Computed values

CuNiSr2As2 (P-6m2, No. 187) was studied in r²SCAN (remark: doubtful), where its Drude plasma frequency for light polarized along c equals 0.404 eV. GaIn2Te3 (P-3m1, No. 164) was studied in r²SCAN (remark: doubtful), where its Drude plasma frequency for light polarized along c equals 5.134 eV.